DFT results

Q: What does r2SCAN+DMFT at 600 K with a fixed double counting give for FeTiW6 (R-3m) (double counting: fixed, bands: r2scan, kelvin: 600)?
A: The magnetic ions' share of the states at the poorer edge of the gap by DMFT, taken as 0 if there is no gap or a wide band sets it is 0.00 %.